DFT results

## Cd2 Mg1 S3 [I-4m2]
r²SCAN results
lowest zone-center optical phonon frequency (negative if imaginary): 51.61 cm-1
coefficient of linear expansion at room temperature averaged over the three principal axes: 4.204 ppm/°C
overall Grueneisen parameter (T = 300 K): 0.497
heat capacity Cp at room temperature: 136.50 J/(mol K)
entropy (298.15 K): 194.52 J/(mol K)